Simulation summary

| Compound | Space group | System | Theory | Remark | Result |
|---|---|---|---|---|---|
| La₆TiGe₂S₁₄ | P3, trigonal | - | r2SCAN meta-GGA | - | energy above the ground-state hull 0.0 meV per atom; cohesive energy per atom 5.31 eV atom⁻¹; density 4.49 g/cm^3 |
| ordered AuIn₁.₅Ga₄.₅ | Immm, orthorhombic | - | r2SCAN meta-GGA | - | average net Bader charge per Au atom -0.89 e; average net Bader charge per In atom 0.37 e; average net Bader charge per Ga atom 0.08 e |
| Ca₂Pd₃AuAl₄ | P4̄m2, tetragonal | - | r2SCAN meta-GGA | - | D(E_F) with spin-orbit interaction 0.48 per eV per atom |
| Hf4Cu2Zn5 | P2/m | - | r2SCAN meta-GGA | - | Im ε_inter at ħω = 0.5 eV 95; Im ε_inter at ħω = 0.75 eV 66; Im ε_inter at ħω = 1 eV 40; Im ε_inter at ħω = 1.25 eV 28; Im ε_inter at ħω = 1.5 eV 25; Im ε_inter at ħω = 2 eV 17 |
| In₅N₄Sb | R3m, rhombohedral | - | DFT (PBEsol) | - | mean atomic volume 18.3 Å³/atom |
| amorphous Si50K25P25 oxide | - | - | r2SCAN+rVV10 | a learned potential made the glass | κ_min (Cahill-Pohl, 300 K) 0.77 W/(m K); high-T Cahill-Watson-Pohl minimum thermal conductivity 0.83 W/(m K); longitudinal sound velocity v_l 4.21 km s⁻¹; v_T 2.52 km s⁻¹ |
| Ca2ZnAs2 | Ibam | - | r2SCAN meta-GGA | - | shear modulus G 28.2 GPa; Young modulus 72.5 GPa; Poisson ratio (ν) 0.28; density 4.14 g/cm^3; K 55.8 GPa; universal elastic anisotropy (A_U) 0.66 |
| RbAgNdCl₅ | C2/c, monoclinic | - | r2SCAN+rVV10 | - | conduction-band effective mass at 13° from the normal to the (001) plane 0.60 m0; m_e* along b 0.96 m0; conduction-band effective mass at 13° from the a axis 1.2 m0 |
| Cu₂MoO₅ | C2/m, monoclinic | - | r2SCAN meta-GGA | - | minimum molybdenum–oxygen bond distance d_min 1.74 Å; minimum copper–oxygen bond distance d_min 1.89 Å |
| Cu₂ZnPbS₄ | P4̄2m, tetragonal | - | PET-OMAD-S (machine-learned potential) | without LO-TO splitting | highest optical phonon frequency at Γ 296 1/cm |
| Gd4GaSbS9 | Aea2 | - | r2SCAN meta-GGA | - | Sb quadrupolar coupling constant C_Q (absolute value) 336 MHz; Sb NQR frequency ν_NQR (highest line) 93.9 MHz |
| Mg-terminated KMgF₃(001) with a Rh(001) overlayer | - | - | r2SCAN+rVV10 with HSE06 band edges | - | Φ_Bn 4.77 eV |
| Al2GeS | I-42d | -1.5% biaxial strain in the (110) plane | SevenNet-l3i5 (machine-learned potential) | - | E_strained − E_unstrained 2.917 meV per atom; average in-plane stress (tensile positive) -1.359 GPa |
| AgInBr₄ | I4̄, tetragonal | at 3 GPa | DFT (PBEsol) | - | softest optical mode frequency at q = 0 (negative if unstable) 36.11 1/cm |
| CuAuGa | P4₂/mmc, tetragonal | - | r2SCAN meta-GGA | - | ρ × λ (worst axis) 13.7 ×10⁻¹⁶ Ω m² |
| CdZn3Se4 | P-4m2 | interstitial Zn, in the growth that favours it most | r2SCAN+rVV10 with HSE06 band edges | further charges may be stable | formation energy for E_F in the middle of the band gap 1.49 eV |
| Sr3CoInO6 | R-3c | - | r2SCAN+U shifted to the HSE06 gap | - | real part of the refractive index at 589 nm with the electric field perpendicular to c 2.01; c-axis refractive index at 589 nm 2.13 |
| Na₂MnCr₂Se₆ | C2/m, monoclinic | - | r2SCAN meta-GGA | - | Mn quadrupolar coupling constant C_Q (absolute value) 9.45 MHz; Mn NQR frequency ν_NQR (highest line) 2.64 MHz; principal EFG component V_zz at the Cr site 0.98 ×10²¹ V/m²; electric field gradient asymmetry η at the chromium nucleus 0.41; Cr quadrupolar coupling constant C_Q (absolute value) 3.54 MHz; Cr NQR frequency ν_NQR (highest line) 1.82 MHz |
| Ba₃Te₂S | P3̄m1, trigonal | - | r2SCAN+rVV10 shifted to the HSE06 gap | - | long-wavelength refractive index 2.28; ε_∞ 5.18; refractive index at 589 nm 2.46; long-wavelength birefringence 0.013; double refraction for 589 nm light 0.003; direct absorption onset at α = 1 μm⁻¹ 2.68 eV |
| Ti₂TaAl₅ | Pmmm, orthorhombic | - | r2SCAN meta-GGA | - | resistivity ρ at 300 K 13.0 uOhm cm |
| amorphous Ta–Al–O (22.4 at.% Ta, 8.7 at.% Al and 68.9 at.% O) | - | - | r2SCAN+rVV10 | a learned potential made the glass; this method failed its lab check; its conductivities tend to be low | harmonic Allen-Feldman heat conductivity at 300 K 0.654 W/(m K); thermal diffusivity at 300 K 0.305 mm²/s |
| HfTiPd2W2 | Imm2 | +2.25% uniaxial strain along [010] | r2SCAN meta-GGA | - | softest optical mode frequency at q = 0 (negative if unstable) -39.58 1/cm |
| shandite-type Ni₃In₂S₂ | - | spin-orbit: if heavy | r2SCAN meta-GGA | - | electrical resistivity of a square nanowire 8 nm wide at 300 K (r2SCAN, with any SOC correction) 39.2 uOhm cm |
| Ra4Nb3VO12 | Im-3m | - | HSE06 hybrid DFT | - | calculated energy band gap 0.00 eV |